With r2SCAN+rVV10, we obtain for As2 La6 Pt1 (space group P-62m) a PDOS(E<sub>F</sub>) of lanthanum 5d orbitals per eV per atom of La of 0.86, a PDOS(E<sub>F</sub>) of lanthanum 4f orbitals per eV per atom of La of 0.10, a PDOS(E<sub>F</sub>) of platinum 5d orbitals per eV per atom of Pt of 0.12, a PDOS(E<sub>F</sub>) of arsenic 4s orbitals per eV per atom of As of 0.015 and a PDOS(E<sub>F</sub>) of arsenic 4p orbitals per eV per atom of As of 0.15.